Simulation summary

compound; symmetry; case; method; remark; result
CoP2; No. 14; Si replacing P, site 4e at 0.34 0.63 0.13; HSE06; -; "(0/-1) CTL above the VBM 0.00 eV; (0/-1) CTL below the CBM 0.77 eV"
DyI3O9; No. 14; Mg replacing Dy; DD-RSH-CAM; "further charges may be stable; 4f levels left out"; "(0/-1) CTL above the VBM 1.71 eV; (0/-1) CTL below the CBM 4.62 eV"
stannite ZnCu2SiTe4; -; missing Zn atom; r2SCAN+rVV10 with HSE06 band edges; further charges may be stable; "(0/-1) CTL above the VBM 0.04 eV; (0/-1) CTL below the CBM 0.99 eV; (-1/-2) CTL above the VBM 0.16 eV; (-1/-2) CTL below the CBM 0.87 eV"
AgCuHgSiSe4; I-4; Cu vacancy; HSE06; -; "(0/-1) CTL above the VBM 0.04 eV; (0/-1) CTL below the CBM 0.81 eV"